Eu2OsH6 (space group Fm-3m); r2SCAN; VBM offset between the two spin channels: 2.38 eV; energy of the other spin channel's band edge above the conduction band minimum: 0.13 eV
Cs$_{4}$U(SCN)$_{8}$ (space group P4/n, tetragonal); r²SCAN+rVV10; VBM offset between the two spin channels: 1.07 eV; energy of the other spin channel's band edge above the conduction band minimum: 0.80 eV
NaMgNpBr$_{6}$ (space group P$\bar{3}$1c, trigonal); r²SCAN+U; VBM offset between the two spin channels: 1.25 eV; energy of the other spin channel's band edge above the conduction band minimum: 0.85 eV
RbPu$_{2}$SbS$_{8}$ (space group Cm, monoclinic); r²SCAN+rVV10; VBM offset between the two spin channels: 0.42 eV; energy of the other spin channel's band edge above the conduction band minimum: 1.24 eV
Co$_{3}$Cr$_{3}$Sb$_{2}$O$_{16}$ (space group P1, triclinic); r²SCAN+U; VBM offset between the two spin channels: 0.38 eV; energy of the other spin channel's band edge above the conduction band minimum: 0.56 eV
Rb2TaNiS4 (space group Fddd); r²SCAN+rVV10; VBM offset between the two spin channels: 0.38 eV; energy of the other spin channel's band edge above the conduction band minimum: 1.37 eV